compound & symmetry & functional & spin-only magnetisation [T] & experiment \\
\hline
V2Rh3Pt4 & C2/m & r2SCAN+SOC & 0.07 & - \\
MnNi2Pt & P4/mmm & r2SCAN+SOC & 1.26 & - \\
V$_2$IrAl & F-43m & r2SCAN+SOC & 0.42 & - \\
Sc$_3$FePd$_2$ & P4/mmm & r2SCAN+SOC & 0.14 & - \\
FrCrV$_2$O$_7$ & P2/c & r2SCAN+SOC & 0.23 & - \\
CrTiSe$_4$ & P2/m & r2SCAN+SOC & 0.22 & - \\
Fe$_4$Ni$_3$Si & Immm & r2SCAN+SOC & 1.67 & - \\
FePt3 & Pmmm & r2SCAN+SOC & 0.85 & FePt3 (disordered fcc, Fm-3m): saturation moment per atom = 1 μB (disordered by cold working, low temperature) \\